According to r2SCAN+D3, TaNb$_2$S$_6$ (space group R$\bar{3}$m) has a total magnetic moment per formula unit of 0.00 Bohr magnetons.

According to r2SCAN+D4, Li6AcSb3 (space group R-3m) has a magnetic moment of 0.00 μB per formula unit.

At the DFT-PBEsol level, ScSbNi$_2$O$_6$ (space group R3) (remark: not the ground state) shows a total magnetic moment per formula unit of 4.0 Bohr magnetons.

According to DFT-r2SCAN, BaSrTa$_2$O$_7$ (space group Immm) has a net moment per formula unit of 0.00 μB.

At the DFT-r2SCAN level, Nb$_5$Co$_4$Ge (space group C2/m) (remark: the magnetic order is undecided) shows a magnetic moment of 4.03 μB/formula unit.

According to DFT-r2SCAN, Li$_4$IrO$_4$ (space group I4/m) has a net moment per formula unit of 0.00 μB.

According to DFT-PBE, Co2Ni2PtSi3 (space group Pm) (remark: another spin order may be lower) has a total magnetic moment of 1.24 μB/formula unit.

According to revTPSS, Cd2WVN4 (space group P-6m2) (remark: another spin order may be lower) has a net magnetic moment of 0.7 μB per formula unit.

At the DFT-r2SCAN level, Ti$_3$O$_4$ (space group I4/mmm) shows a net moment per formula unit of 0.00 μB.

According to DFT (LDA), MnAu$_2$Ga (space group Fm$\bar{3}$m) (remark: another spin order may be lower) has a total spin moment per formula unit of 3.66 μB.

At the DFT-r2SCAN level, ScGa (space group P4/mmm) shows a total magnetic moment of 0.00 μB/formula unit.

According to r2SCAN+rVV10, Nb$_9$Se (space group P4/mmm) has a total magnetic moment of 0.00 μB per formula unit.

At the DFT-r2SCAN level, NiPd$_9$Sn$_2$ (space group P$\bar{3}$m1) shows a total magnetic moment of 1.73 μB/formula unit.

According to DFT-r2SCAN, Zr$_2$Fe$_2$GeSi (space group Pmc2$_1$) has a net moment of 4.13 μB/formula unit.

At the DFT-r2SCAN level, ScNi$_4$Rh (space group F$\bar{4}$3m) shows a magnetic moment per formula unit of 2.65 μB.

According to r2SCAN+D4, SeOBr2 (space group P21) has a magnetic moment per formula unit of 0.00 μB.